First-principles data

- La<sub>4</sub>SnAsTe<sub>2</sub> (space group P2/m): r²SCAN+rVV10 convex hull distance ΔE<sub>hull</sub> 12 meV/atom, cohesive energy (E<sub>coh</sub>) 5.22 eV atom⁻¹, N(E<sub>F</sub>) 0.31 per eV per atom, band-structure Sommerfeld coefficient γ<sub>band</sub> 5.84 mJ/(mol K²), density 6.27 g/cm3, E<sub>form</sub> (SOC) -1.661 eV atom⁻¹
- thulium antimonide (TmSb) (space group Pm-3m): r²SCAN+rVV10 (remark: 4f levels left out) convex hull distance ΔE<sub>hull</sub> 444 meV/atom, N(E<sub>F</sub>) 0.45 per eV per atom, band-structure Sommerfeld coefficient γ<sub>band</sub> 2.14 mJ/(mol K²), density 9.33 g/cm3, E<sub>form</sub> (SOC) -0.885 eV atom⁻¹
- MnSeO3 (space group P21/c): r²SCAN+U phonon entropy S<sub>ph</sub>(50 K) 13.5 J/(mol K), phonon entropy S<sub>ph</sub>(100 K) 39.0 J/(mol K), phonon entropy S<sub>ph</sub>(200 K) 84.5 J/(mol K), phonon entropy S<sub>ph</sub>(298 K) 120.5 J/(mol K), phonon entropy S<sub>ph</sub>(600 K) 195.5 J/(mol K), phonon entropy S<sub>ph</sub>(1000 K) 256.5 J/(mol K)
- Ti4Mn3Ru (space group Pmmm): PBEsol+DMFT electronic specific heat coefficient 22.936 mJ/(mol K²)
- La<sub>2</sub>Pt<sub>3</sub>AgSn<sub>4</sub> (space group P-4m2): r²SCAN convex hull distance ΔE<sub>hull</sub> 18 meV/atom, cohesive energy (E<sub>coh</sub>) 4.96 eV atom⁻¹, N(E<sub>F</sub>) 0.41 per eV per atom, band-structure Sommerfeld coefficient γ<sub>band</sub> 9.7 mJ/(mol K²), density 10.42 g/cm3, E<sub>form</sub> (SOC) -0.858 eV atom⁻¹
- HfPd5Sb (space group P4/mmm): r²SCAN convex hull distance ΔE<sub>hull</sub> 26 meV/atom, cohesive energy (E<sub>coh</sub>) 4.87 eV atom⁻¹, N(E<sub>F</sub>) 0.30 per eV per atom, band-structure Sommerfeld coefficient γ<sub>band</sub> 4.90 mJ/(mol K²), density 11.37 g/cm3, E<sub>form</sub> (SOC) -0.665 eV atom⁻¹
- Ta<sub>4</sub>CrSi<sub>3</sub> (space group I4/mcm): r²SCAN convex hull distance ΔE<sub>hull</sub> 22 meV/atom, cohesive energy (E<sub>coh</sub>) 6.72 eV atom⁻¹, N(E<sub>F</sub>) 0.45 per eV per atom, band-structure Sommerfeld coefficient γ<sub>band</sub> 8.40 mJ/(mol K²), density 11.82 g/cm3, E<sub>form</sub> (SOC) -0.567 eV atom⁻¹
- ordered InP<sub>0.6</sub>Sb<sub>0.4</sub> (space group I-4m2): r²SCAN minimum optical phonon frequency ω<sub>min</sub> at the Γ point (imaginary modes negative) 36.90 cm⁻¹, average linear thermal expansion coefficient at 300 K 4.636 ppm/K, mode-averaged Grüneisen parameter at T = 300 K 0.593, C<sub>p</sub> at 300 K 46.78 J/(mol K), entropy at 298.15 K 74.86 J/(mol K)
- YCu8Ag3 (space group R3m): r²SCAN convex hull distance ΔE<sub>hull</sub> 50 meV/atom, cohesive energy (E<sub>coh</sub>) 3.72 eV atom⁻¹, N(E<sub>F</sub>) 0.37 per eV per atom, band-structure Sommerfeld coefficient γ<sub>band</sub> 10.4 mJ/(mol K²), density 8.95 g/cm3
- La<sub>8</sub>CoNiIr<sub>2</sub> (space group Cmmm): r²SCAN convex hull distance ΔE<sub>hull</sub> 55 meV/atom, cohesive energy (E<sub>coh</sub>) 4.95 eV atom⁻¹, N(E<sub>F</sub>) 0.76 per eV per atom, band-structure Sommerfeld coefficient γ<sub>band</sub> 21.5 mJ/(mol K²), density 6.82 g/cm3, E<sub>form</sub> (SOC) -0.353 eV atom⁻¹
- MgNiW<sub>2</sub>O<sub>8</sub> (space group P1): r²SCAN+U phonon entropy S<sub>ph</sub>(100 K) 49 J/(mol K), phonon entropy S<sub>ph</sub>(200 K) 136 J/(mol K), phonon entropy S<sub>ph</sub>(298 K) 212 J/(mol K), phonon entropy S<sub>ph</sub>(600 K) 385 J/(mol K), phonon entropy S<sub>ph</sub>(1000 K) 529 J/(mol K)
- La<sub>4</sub>Cu<sub>3</sub>Zn (space group Pmm2): r²SCAN convex hull distance ΔE<sub>hull</sub> 18 meV/atom, cohesive energy (E<sub>coh</sub>) 3.80 eV atom⁻¹, N(E<sub>F</sub>) 0.92 per eV per atom, band-structure Sommerfeld coefficient γ<sub>band</sub> 17.28 mJ/(mol K²), density 6.68 g/cm3